{"compound": "Pm-3m BaZrO3(100) on P63/mmc Ti(10-10)", "method": "r²SCAN+rVV10", "remark": "this method missed its lab check", "out-of-plane static permittivity of the film's bulk crystal": 50.1, "ion-clamped dielectric constant of the film's bulk crystal perpendicular to the film plane": 4.51}